Computed values

When Al₄Sb₃As (P4̄3m, No. 215) is calculated with PBEsol, the volume of the conventional unit cell is 221.1 Å³ and the number of formula units Z is 1.
When α-trisilicon tetranitride (P31c, No. 159) is calculated with MACE-MPA-0 (machine-learned potential), the volume of the conventional unit cell (28 atoms) is 298.0 Å³.
When BaCo₂Ge₂ (I4/mmm, No. 139) is calculated with r2SCAN, the volume of the conventional unit cell (Z = 2) is 195.8 Å³ and the volume per atom is 19.58 Å³.
We ran r2SCAN on LaCeBe₂₆ (F432, No. 209) and found that its volume of the conventional unit cell (Z = 4) is 1111 Å³.
We ran r2SCAN on Li₃Y₇Ge₂S₈ (P1̄, No. 2) and found that its volume of the conventional unit cell (20 atoms) is 439.0 Å³ and its volume per atom is 21.95 Å³.
When Ti₃VRu₈Ge₃Si (Pm3̄m, No. 221) is calculated with r2SCAN, the volume of the conventional unit cell is 216.5 Å³, the number of atoms in the cell is 16 and the volume per atom is 13.53 Å³.
When Ta₃NbMo₂ (P4/mmm, No. 123) is calculated with LDA, the volume of the conventional unit cell is 98.77 Å³ and the number of formula units Z is 1.
We ran optPBE-vdW on CdSiBi₂ (I4̄2d, No. 122) and found that its volume of the conventional unit cell (16 atoms) is 563.7 Å³.
When Eu₂UP₃ (Immm, No. 71) is calculated with r2SCAN, the volume of the conventional unit cell (12 atoms) is 298.2 Å³.
We ran rigid-ion Morse (force field) on TiSiO₄ (titanium orthosilicate) (Pmmm, No. 47) and found that its volume of the conventional unit cell is 112.7 Å³ and its number of atoms in the cell is 12.
We ran r2SCAN on TiBN₂ (Pca2₁, No. 29) and found that its volume of the conventional unit cell is 623.2 Å³ and its number of formula units Z is 20.
We ran r2SCAN on WPd2Ag (P4/mmm) and found that its volume of the conventional unit cell (4 atoms) is 62.16 Å³.
We ran r2SCAN on LaCoSb3 (Pbcm) and found that its volume of the conventional unit cell (40 atoms) is 989.2 Å³ and its volume per atom is 24.73 Å³.
We ran r2SCAN on La₃CuO₅ (P2₁/c, No. 14) and found that its volume of the conventional unit cell is 670.3 Å³ and its number of formula units Z is 4.
When BeCu₂SiSe₄ (Amm2, No. 38) is calculated with BEEF-vdW, the volume of the conventional unit cell (Z = 2) is 331.9 Å³.
We ran PBE on PbIF (P4/nmm) and found that its volume of the conventional unit cell is 183.4 Å³, its number of atoms in the cell is 6 and its volume per atom is 30.56 Å³.